DFT results

## hexagonal Sn2TaS2 (P6_3/mmc)
r2SCAN+rVV10 results
Bader partial charge averaged over Sn sites: 0.13 e
Bader partial charge averaged over Ta sites: 1.78 e
Bader partial charge averaged over S sites: -1.02 e

## monoclinic RbMgPuTe3 (P2_1/m)
r2SCAN+rVV10 results
Bader partial charge averaged over Rb sites: 0.81 e
Bader partial charge averaged over Mg sites: 1.60 e
Bader partial charge averaged over Pu sites: 1.60 e
Bader partial charge averaged over Te sites: -1.34 e

## NiPd12Pt3 (P4/mmm)
DFT-r2SCAN results
Bader partial charge averaged over Ni sites: 0.38 e
Bader partial charge averaged over Pd sites: 0.03 e
Bader partial charge averaged over Pt sites: -0.23 e

## rhombohedral Rb2U3TcO12 (R-3m)
DFT-r2SCAN results
Bader partial charge averaged over Rb sites: 0.93 e
Bader partial charge averaged over U sites: 3.02 e
Bader partial charge averaged over Tc sites: 2.26 e
Bader partial charge averaged over O sites: -1.10 e

## Cu3Mn4ThO12 (Im-3)
r2SCAN+U results
Bader partial charge averaged over Cu sites: 1.20 e
Bader partial charge averaged over Mn sites: 1.92 e
Bader partial charge averaged over Th sites: 2.75 e
Bader partial charge averaged over O sites: -1.17 e

## tetragonal Ni8Sb (I4/mmm)
DFT-r2SCAN results
Bader partial charge averaged over Ni sites: -0.05 e
Bader partial charge averaged over Sb sites: 0.36 e

## monoclinic GaSiSe3 (C2/m)
r2SCAN+rVV10 results
Bader partial charge averaged over Ga sites: 0.78 e
Bader partial charge averaged over Si sites: 2.14 e
Bader partial charge averaged over Se sites: -0.97 e

## KHg2MnCl8 (P-1)
r2SCAN+U+rVV10 results
Bader partial charge averaged over K sites: 0.89 e
Bader partial charge averaged over Hg sites: 0.93 e
Bader partial charge averaged over Mn sites: 1.60 e
Bader partial charge averaged over Cl sites: -0.54 e